First-principles data

## (101̄0)-oriented SrPtSbO₆ surface in P312, terminated by half a layer of SrO₂ over Sb
DFT-r2SCAN results
work function: 5.6 eV

## (001)-oriented Zr₅Mo surface in C2/m, terminated by half a layer of Zr over Zr and Zr
DFT-r2SCAN results
work function: 3.4 eV

## (110)-oriented cubic Laves phase ZrZn₂ surface, terminated by half a layer of Zn over ZrZn
DFT-r2SCAN results
work function: 4.2 eV

## (221)-oriented Sc₅Rh₄Si₁₀ surface in P4/mbm, terminated by ScSi₄ over 3 Si
DFT-r2SCAN results
work function: 4.2 eV

## ZrSb in P213, (201) surface
DFT-r2SCAN results
work function: 4.0 eV

## Co3Al in Fm-3m, (110) surface, 5.9 Å film
DFT-HSE06 results
remark: doubtful
work function: 4.5 eV

## (110)-oriented Ta₃Nb₂B₆ surface in Amm2
DFT-r2SCAN results
work function: 4.2 eV

## NbVP in Pnma, (100) surface, ending in P over V
DFT-r2SCAN results
work function: 4.6 eV

## (101)-oriented Ca₅Ag₂Ga surface in I4/mcm, terminated by half a layer of Ca over Ca and Ag
DFT-r2SCAN results
work function: 2.7 eV

## (112̄0)-oriented RbAuZn surface in P3̄m1
DFT (LDA) results
work function: 3.1 eV

## (110)-oriented Hf₅TaFe₄ surface in P4/mmm, 8.8 Å slab
DFT-PBEsol results
work function: 4.3 eV

## (001)-oriented URhGa₅ surface in P4/mmm, terminated by half a layer of Rh over 2 Ga
DFT-r2SCAN results
work function: 4.5 eV

## EuAuAs in P63/mmc, (11-20) surface, 4.4 Å film
DFT-PBEsol results
work function: 3.7 eV

## Ti5Se4 in I4/m, (110) surface, 13.6 Å film
r2SCAN+SOC results
work function: 3.6 eV

## (110)-oriented Pd₃Si₂ surface in P2₁/m
DFT-r2SCAN results
work function: 4.7 eV

## (101̄0)-oriented Pd₂Bi surface in P6̄2m, 6.7 Å slab
DFT-HSE06 results
remark: doubtful: the k-mesh, or the interpolation on it, may be too coarse
work function: 4.3 eV

## (112̄0)-oriented HoPdIn surface in P6̄2m, terminated by Ho over 3 Pd
DFT-r2SCAN results
work function: 3.8 eV

## (100)-oriented RbAgGaF₆ surface in C2, 8.6 Å slab
DFT (LDA) results
work function: 7.3 eV

## (021)-oriented Tm₅Pb₂Ge₂ surface in Cmce
DFT-r2SCAN results
work function: 3.8 eV

## (011̄2)-oriented niobium gallium carbide surface in R3m, terminated by Ga over Nb
DFT-r2SCAN results
work function: 4.1 eV

## (110)-oriented RuNi₄ surface in I4/m, 7.9 Å slab
DFT-r2SCAN results
work function: 4.6 eV

## (101̄1)-oriented Mn₃Al₉Si surface in P6₃/mmc, terminated by Al over 2 Mn
DFT-r2SCAN results
work function: 4.3 eV

## (100)-oriented MgNi₂Si₂ surface in I4/mmm, 9.5 Å slab
DFT-PBEsol results
work function: 4.6 eV

## GdPdSb in P63mc, (10-10) surface, 11.8 Å film
DFT-r2SCAN results
work function: 4.4 eV